Calculated properties

formula	symmetry	observed	functional	vib. entropy (50 K) [J/(mol K)]	vib. entropy (100 K) [J/(mol K)]	vib. entropy (200 K) [J/(mol K)]	vib. entropy (298 K) [J/(mol K)]	vib. entropy (600 K) [J/(mol K)]	vib. entropy (1000 K) [J/(mol K)]
half-Heusler HfRhSb	-	-	r2SCAN meta-GGA	9.0	34.5	76.2	103.8	154.8	192.9
Zr3WN6	#36	-	r2SCAN meta-GGA	10	42	116	181	326	446
TlAgTe	#62	standard entropy 168.8 J/(mol K) (298 K, EMF)	r²SCAN+rVV10	51.0	94.2	143.4	172.8	224.7	263.1
MgAlCrS4	#74	-	r2SCAN meta-GGA	7.0	33.6	102.2	158.9	271.6	358.4
BaMg2Si2O7	C2/c	-	r2SCAN meta-GGA	17	56	139	211	377	518
palmierite-type tribarium phosphate (Ba3(PO4)2)	-	standard entropy 85.1 cal/(mol K)	r2SCAN meta-GGA	31	96	205	290	474	628
PtP2O6F2	#147	-	r²SCAN+rVV10	13	45	116	177	322	449
SrNi2Al9	#191	-	r2SCAN meta-GGA	20	84	217	318	515	665
NdNi2Al3	#191	-	r2SCAN meta-GGA	13.2	52.2	124.2	175.8	275.4	351.0
hexaindium heptasulfide (In6S7)	#11	-	r2SCAN meta-GGA	73	181	352	469	688	852
CsSb(PO4)2	#147	-	r2SCAN meta-GGA	28	73	157	229	391	530
FeAlO(PO4)	#14	-	r²SCAN+U	7.2	29.6	80.8	126.4	232.8	325.6
orthorhombic Li2NiO2	-	-	r²SCAN+U	2.0	10.5	40.0	70.5	142.5	202.5
antifluorite Rb2S	Fm-3m	standard entropy 32 cal/(mol K) (298 K)	r²SCAN+rVV10	27.6	64.2	110.7	139.5	191.4	229.2
Ca5In2Sb6	#55	-	r²SCAN+rVV10	82	218	412	534	758	922
BaMgPF	#129	-	r2SCAN meta-GGA	11.2	36.8	84.4	119.2	185.6	236.0
LiNb3O8	Cm	-	r2SCAN meta-GGA	16	58	152	234	410	556
Cs2LiY(BH4)6	#202	-	r2SCAN meta-GGA	65	153	313	442	755	1061
GdCoSi	P4/nmm	-	r2SCAN meta-GGA	7.8	27.0	61.8	87.3	136.8	174.3
La4N2S3	#12	-	r²SCAN+rVV10	27.0	89.1	196.2	272.7	420.3	532.8
ZnNbF6	#149	-	r2SCAN meta-GGA	17.6	60.0	141.6	204.8	332.0	431.2
YCuF6	R-3	-	r2SCAN meta-GGA	17.6	57.6	135.2	197.6	324.0	423.2
YNiP	#194	-	r2SCAN meta-GGA	5.1	24.0	60.0	86.1	135.9	173.4
Ca4GeSe5	#79	-	r²SCAN+rVV10	41	132	273	366	536	663
orthorhombic barium germanate (BaGeO3)	-	-	r2SCAN meta-GGA	15.5	43.0	89.5	125.5	200.5	261.5
Sr2CoO2Cl2	#139	-	r²SCAN+U	16.1	62.3	145.6	205.1	320.6	408.1
AlSnSbO6	#163	-	r2SCAN meta-GGA	4.5	22.5	75.6	129.6	256.5	364.5
Sm2OS2	#14	-	r2SCAN meta-GGA	13.5	45.0	102.5	144.5	226.5	289.0
Na4(AsO4)(OH)	#62	-	r2SCAN meta-GGA	19	69	169	248	409	540
SrV3O7	Pnma	-	r²SCAN+U	15	54	139	210	371	502
GaCrSe3	#36	-	r²SCAN+rVV10	17.5	55.0	120.0	165.0	249.0	312.5
LaBS3	#11	-	r2SCAN meta-GGA	18.5	51.5	104.5	142.5	220.0	281.0